CuHgTeI in Pmma / HSE06+D3 / cell volume V 478.6 Å³ / number of atoms in the cell 16
rock-salt MgSe in Fm-3m / DFT-PBE / cell volume V (8 atoms) 167.1 Å³
3R-tungsten(IV) selenide in R3m / DFT (LDA) / cell volume V (hexagonal axes) 176.8 Å³ / number of atoms in the cell 9 / volume per atom 19.65 Å³
TaCu in Pm-3m / DFT (r2SCAN) / cell volume V (Z = 1) 29.77 Å³
HfZnBi in I4/mmm / DFT-PBEsol / cell volume V (Z = 4) 260.6 Å³
NiCo2CuSn2 in Immm / DFT-PBEsol / cell volume V 168.5 Å³ / number of atoms in the cell 12
TlAsO3 in R-3 / vdW-DF3-opt2 / cell volume V (hexagonal axes) 489.6 Å³ / number of atoms in the cell 30 / volume per atom 16.32 Å³
rhombohedral bismuth iron oxide in R3c / MACE-MPA-0 (machine-learned potential) / cell volume V (hexagonal axes, 30 atoms) 394.0 Å³ / volume per atom 13.13 Å³
Gd12Al12O35 in P1 / DFT (r2SCAN) / cell volume V (Z = 1) 620.7 Å³
RuIrAg2Al5 in Pmm2 / DFT-PBEsol / cell volume V (9 atoms) 161.7 Å³ / volume per atom 17.96 Å³
WMoSe4 in P-6m2 / PET-MAD-S 1.6+D3(BJ) (machine-learned potential) / cell volume V 124.6 Å³ / number of formula units Z 1
In2GaP2As in Imm2 / DFT (r2SCAN) / cell volume V 295.8 Å³ / number of formula units Z 2
lithium metavanadate in R-3 / DFT (r2SCAN) / cell volume V (hexagonal axes) 289.8 Å³ / number of atoms in the cell 30 / volume per atom 9.660 Å³
face-centered cubic platinum / PET-OMat-S (machine-learned potential) / cell volume V (4 atoms) 62.51 Å³ / volume per atom 15.63 Å³
Pb2Bi2Se5 in P-3m1 / r2SCAN+rVV10 / cell volume V (9 atoms) 260.6 Å³ / volume per atom 28.96 Å³
RbTlHg2Cl6 in C2/c / r2SCAN+rVV10 / cell volume V 1174 Å³ / number of formula units Z 4